First-principles data

orthorhombic V4KO10F (#36), temperature: 300, mass of: K, mass: 85.5 / Boltzmann equation in PET-MAD, on a structure that the potential relaxed and DFT didn't, with K's mass set to 85.5 / MLIP-BTE ⟨κ_l⟩ at 300 K with one element assigned a different mass: 1.29 W/(m K) / largest eigenvalue of the κ_l tensor at 300 K (Peierls–Boltzmann equation, machine-learned force field, mass of one species rescaled): 1.62 W/(m K) / Boltzmann-transport lattice thermal conductivity κ_l along the poorest-conducting direction at 300 K from a machine-learned force field after mass substitution on one element: 0.70 W/(m K) / MLIP-BTE phonon thermal conductivity anisotropy factor (highest/lowest direction) at 300 K with one element's atomic mass modified: 2.32 / MLIP-BTE mean phonon thermal conductivity κ_ph at 300 K with no isotopic disorder and the atomic mass of one element replaced: 1.29 W/(m K) / mean frequency-normalised phonon broadening at 300 K from Boltzmann transport using an ML force field with one element's atomic mass artificially changed: 4.90 %
monoclinic SnScBO5 (#9), temperature: 300, grain: 20, mass of: Sn, mass: 47.9 / Boltzmann equation in PET-MAD, on a structure that the potential relaxed and DFT didn't, with Sn's mass set to 47.9 / MLIP-BTE ⟨κ_l⟩ at 300 K with one element assigned a different mass: 12.80 W/(m K) / largest eigenvalue of the κ_l tensor at 300 K (Peierls–Boltzmann equation, machine-learned force field, mass of one species rescaled): 14.96 W/(m K) / Boltzmann-transport lattice thermal conductivity κ_l along the poorest-conducting direction at 300 K from a machine-learned force field after mass substitution on one element: 11.29 W/(m K) / MLIP-BTE phonon thermal conductivity anisotropy factor (highest/lowest direction) at 300 K with one element's atomic mass modified: 1.33 / MLIP-BTE mean phonon thermal conductivity κ_ph at 300 K with no isotopic disorder and the atomic mass of one element replaced: 12.87 W/(m K) / mean frequency-normalised phonon broadening at 300 K from Boltzmann transport using an ML force field with one element's atomic mass artificially changed: 0.99 %